Calculated properties

Crystal & Space group & Functional & Result \\
\hline
C14H10O4S2 & C2/c, no. 15 & r²SCAN+rVV10 & distance to the convex hull 175 meV per atom; E_coh per atom 5.23 eV/atom; theoretical density 1.65 g/cm³ \\
CaTa2N4 & Cmcm, no. 63 & r2SCAN meta-GGA & distance to the convex hull 0.0 meV per atom; E_coh per atom 6.70 eV/atom; theoretical density 9.14 g/cm³; formation energy with SOC -1.389 eV/atom \\
ordered Mg0.5Cd0.5S & C2/m, no. 12 & r2SCAN meta-GGA & distance to the convex hull 74 meV per atom; E_coh per atom 3.34 eV/atom; theoretical density 3.67 g/cm³ \\